Task: estimate the DFT (r2SCAN) result for Ba2PdZn4Ga3 (P-4m2, no. 115).
Answer: elastic constant C11 98.4 GPa, elastic constant C12 24.4 GPa, elastic constant C13 44.8 GPa, elastic constant C33 70.4 GPa, elastic constant C44 30.0 GPa and elastic constant C66 17.5 GPa

Task: estimate the evGW0@r2SCAN result for C2N2S (Pbca, no. 61) (+3% equibiaxial strain in (100)).
Answer: calculated bandgap energy 7.60 eV

Task: estimate the r2SCAN with HSE06 band edges result for a native F interstitial in barium magnesium tetrafluoride (BaMgF4) (Cmc21, no. 36) (at the allowed chemical potentials that minimize its formation energy).
Answer: defect formation energy at the valence band maximum (q = +1) 0.57 eV, defect formation energy at the valence band maximum (q = 0) 1.80 eV and defect formation energy at the valence band maximum (q = -1) 4.31 eV

Task: estimate the r2SCAN+rVV10 result for zirconium(I) chloride (ZrCl) (P-3m1, no. 164).
Answer: optical reflectivity R at 450 nm 33 %, optical reflectivity R at 550 nm 51 %, optical reflectivity R at 633 nm 44 % and optical reflectivity R at 650 nm 42 %

Task: estimate the r2SCAN+rVV10 result for YInPo2 (R-3m).
Answer: 4d orbital population per Y atom (occupied states) 1.8, occupied Y 4d band center relative to the Fermi level -3.37 eV, 5s orbital population per In atom (occupied states) 1.9, occupied In 5s band center relative to the Fermi level -4.67 eV, 5p orbital population per In atom (occupied states) 1.1 and occupied In 5p band center relative to the Fermi level -5.10 eV

Task: estimate the hybrid DFT (HSE06) result for Na3LuF6 (R3) (remark: without LO-TO splitting).
Answer: top zone-centre optical mode 469 1/cm

Q: What does DFT (r2SCAN) give for calcium metaborate-I (temperature: 300 K)?
A: The v_median of heat carriers along the axis of largest κ is 4.9 km/s.

Task: estimate the r2SCAN+rVV10 result for C10H7ClO (Pna21).
Answer: electron density-of-states effective mass 2.6 m_0, effective density of states in the conduction band at 300 K 1.1e+20 cm⁻³, energy separation to the next conduction band 0.00 eV, effective mass of holes 7.7 m_0, m*_DOS,h 5.8 m_0 and VB effective density of states at 300 K 3.5e+20 cm⁻³

Q: What does DFT (r2SCAN) give for the (11-20) surface of Yb2Sn (P63/mmc) (ending in Yb2Sn over Yb2Sn)?
A: The work function φ is 3.20 eV.

Q: What does perturbation theory (r2SCAN) give for chalcopyrite CuBSe2 (I-42d)?
A: The ε_∞ (AMSET input) is 8.8.

Task: estimate the HSE06 with spin–orbit coupling result for holes in the valence band of Ag2CuPTe4 (I-4, no. 82).
Answer: (PF/τ)_max (300 K) 5.9 ×10¹⁰ W/(m K² s), (PF/τ)_max (600 K) 21 ×10¹⁰ W/(m K² s) and (PF/τ)_max (900 K) 38 ×10¹⁰ W/(m K² s)

Q: What does hybrid DFT (HSE06) give for a pair made of a vacant As site and H in an interstitial position in zinc blende aluminium arsenide (F-43m, no. 216) (remark: shallow levels aren't counted)?
A: The maximum stable defect charge q is 2 e and the lowest stable charge state is -2 e.

Task: estimate the DFT (r2SCAN) result for Rh4Ir3Zn (C2/m, no. 12).
Answer: bulk elastic modulus 290 GPa

Task: estimate the DFT (r2SCAN) result for ScZr3Sn (P-1, no. 2).
Answer: 5p orbital population per Sn atom (occupied states) 3.1 and occupied Sn 5p band center relative to the Fermi level -2.84 eV

Task: estimate the hybrid DFT (HSE06) result for the (101) surface plane of Ba2CaO2F2 (I4/mmm, no. 139) (terminated by a half-occupied layer of CaO over F, from the bulk band edges).
Answer: surface ionization energy 4.39 eV

Task: estimate the hybrid DFT (HSE06) result for BaGa2B2O7 (Cmcm, no. 63).
Answer: calculated bandgap energy 6.04 eV

Task: estimate the DFT (r2SCAN) result for Y8P4Se3 (C2/m, no. 12).
Answer: density of electronic states at ε_F 0.43 per eV per atom

Q: What does DFT (r2SCAN) give for MgIr2/Si(110)?
A: The interface energy E_int is -0.77 J m⁻².

Q: What does r2SCAN+rVV10 with HSE06 band edges give for a vacant S site in 2H-tungsten(IV) sulfide?
A: The emission FWHM at 300 K for hole capture in charge state -1 is 0.18 eV.

Task: estimate the r2SCAN with the gap of HSE06, with independent particles result for Nd6IrO12 (R-3, no. 148).
Answer: Im(ñ) of the film at 193 nm 0.58 and real part of the film's complex refractive index at 193 nm 2.60

Q: What does r2SCAN+U give for the (10-1) surface of Ca2Ti5O9 (P-1) (on: cation)?
A: The E_ads(O) on a metal or metalloid ion is -1.91 eV, the OH adsorption energy at a metal or metalloid cation site is -1.93 eV and the adsorption energy of O minus that of OH, both on a metal or metalloid ion is 0.02 eV.

Q: What does r2SCAN+rVV10 give for Fr2VSe2S (C2/m)?
A: The principal component of the electric field gradient at the vanadium site is 6.74 ×10²¹ V/m², the (V_xx − V_yy)/V_zz at the V site is 0.45, the V quadrupolar coupling magnitude is 8.48 MHz, the highest-frequency V NQR line is 1.78 MHz, the principal component of the electric field gradient at the sulfur site is -1.81 ×10²¹ V/m² and the (V_xx − V_yy)/V_zz at the S site is 0.20.

Task: estimate the r2SCAN+rVV10 with HSE06 band edges result for Eu on Cd's site in Cd4Se3S (Pmn21) (site 4b at 0.24 0.67 0.0).
Answer: zero-phonon line energy E_ZPL for capture of an electron by the defect with charge +1 1.06 eV, Franck–Condon relaxation energy on electron trapping by the +1 charge state 0.14 eV, emission peak energy for radiative electron capture in charge state +1 0.92 eV and PL band width W(300 K) for electron capture by the +1 state 0.20 eV

Q: What does r2SCAN+U give for the (110) surface plane of LaMnThOsO7 (Imm2, no. 44)?
A: The surface energy per unit area is 0.91 J m⁻².

Task: estimate the r2SCAN+rVV10 shifted to the HSE06 gap result for KFeSe2 (C2/c, no. 15).
Answer: long-wavelength index of refraction 2.45, ε_∞ 6.03, refractive index at 589 nm 2.92, Δn (long-wavelength limit) 0.239, Δn at 589 nm 0.447 and direct absorption onset at α = 1 μm⁻¹ 2.20 eV

Task: estimate the DFT (r2SCAN) result for TiNb2Sn (P4/mmm, no. 123).
Answer: mean imaginary part of the interband dielectric function from 800 to 2500 nm 42

Task: estimate the DFT (r2SCAN) result for CaPt3As (P4/nmm).
Answer: imaginary part of the dielectric constant due to interband transitions at 3 eV 11 and imaginary part of the dielectric constant due to interband transitions at 5 eV 6.2

Task: estimate the DFT-PBEsol result for Y3MnFeSb3O14 (R-3m, no. 166).
Answer: density of states N(E) averaged over approximately E_F ± 0.4 eV 0.255 states/eV per atom, spin polarization near the Fermi level -16.11 % and highest spin magnetic moment among all atomic sites 4.382 Bohr magnetons

Q: What does DFT (r2SCAN) give for bismuth orthotantalate (BiTaO4) (I41/a, no. 88)?
A: The electron density-of-states effective mass is 7.3 m_0, the effective density of states in the conduction band at 300 K is 5e+20 cm⁻³, the energy separation to the next conduction band is 0.00 eV, the effective mass of holes is 1.6 m_0, the m*_DOS,h is 4.7 m_0 and the VB effective density of states at 300 K is 2.5e+20 cm⁻³.

Q: What does DFT (r2SCAN) give for Y3NS3 (Pnma, no. 62)?
A: The shear elastic modulus is 37.5 GPa, the Young's modulus (Y) is 96.1 GPa, the lateral contraction ratio ν is 0.28, the density is 4.25 g cm⁻³, the bulk modulus −V(∂P/∂V) is 72.3 GPa and the universal anisotropy index (5G_V/G_R + K_V/K_R − 6) is 0.57.

Q: What does DFT (r2SCAN) give for Y3TaO7 (C2221, no. 20)?
A: The ΔE_f is -3.71 eV per atom.

Task: estimate the hybrid DFT (HSE06) result for TiNb3C2P2 (P3m1, no. 156).
Answer: density of states N(E) averaged over approximately E_F ± 0.2 eV 0.223 states/eV per atom